1. tetragonal Ir$_{2}$MoV (P4/mmm, tetragonal): TM unit cell volume 56.49 Å³, number of atoms in the cell 4
2. orthorhombic Si$_{4}$Ta$_{2}$TiZr (Pmm2, orthorhombic): PBEsol volume of the unit cell 124.9 Å³, number of formula units Z 1
3. TaNbAu10 (C2/m): r²SCAN+D3(BJ)-ATM unit cell volume 419.3 Å³, number of formula units Z 2
4. tetragonal AgGaMg$_{2}$S$_{4}$ (I$\bar{4}$2m, tetragonal): HSE06 cell volume V (16 atoms) 355.7 Å³
5. monoclinic Cs$_{2}$I$_{6}$NaY (P2$_{1}$/c, monoclinic): r²SCAN volume of the unit cell 915.2 Å³, number of atoms in the cell 20
6. triclinic AlIn$_{3}$N$_{6}$Sc$_{2}$ (P1, triclinic): CHGNet 0.3.0 (machine-learned potential) cell volume V (12 atoms) 175.7 Å³
7. rock-salt SSc (Fm$\bar{3}$m, cubic): HSE06 unit-cell volume (8 atoms) 139.3 Å³
8. tetragonal Cd$_{3}$SeTe$_{2}$ (I$\bar{4}$m2, tetragonal): bond-order (force field) unit cell volume (Z = 2) 380.7 Å³
9. OsGe2 (C2/m): r²SCAN unit cell volume (12 atoms) 188.6 Å³
10. tetragonal IrNi$_{3}$Si$_{4}$Zr$_{2}$ (P$\bar{4}$m2, tetragonal): SG4 cell volume (Z = 1) 138.1 Å³, volume per atom 13.81 Å³
11. rhombohedral GaHfOSe$_{2}$ (R3m, rhombohedral): r²SCAN unit cell volume (hexagonal axes, 30 atoms) 635.4 Å³
12. rhombohedral HfN$_{3}$Ta (R3c, rhombohedral): r²SCAN cell volume (hexagonal axes, 30 atoms) 360.6 Å³
13. hexagonal IrPt$_{3}$Sr$_{4}$ (P6$_{3}$/mmc, hexagonal): r²SCAN+rVV10 unit-cell volume (Z = 2) 433.3 Å³
14. orthorhombic Al$_{3}$IrScSn$_{2}$Y$_{2}$ (Amm2, orthorhombic): HSE06 unit cell volume (18 atoms) 376.8 Å³
15. monoclinic BaCuO$_{3}$Y (C2/m, monoclinic): r²SCAN unit cell volume 420.7 Å³, number of formula units Z 4
16. In2AsP (P3m1): PET-MAD-S 1.6 (machine-learned potential) volume of the conventional unit cell (12 atoms) 324.3 Å³, volume per atom 27.03 Å³